Simulation summary

lithium nickel fluoride LiNiF₃ (space group R-3, #148); r2SCAN+U; formation energy: -2.64 eV/atom
TaTiSi (space group P3m1); r²SCAN; formation energy: -0.05 eV/atom
Y₂Ge₂O₇ (yttrium digermanate) (space group C2/m, #12); r²SCAN; density: 4.66 g/cm³; energy above competing phases: 23 meV/atom; cohesive energy: 6.09 eV/atom
LaTeCl (space group P4/nmm, #129); r2SCAN+D4; static dielectric constant: 16.9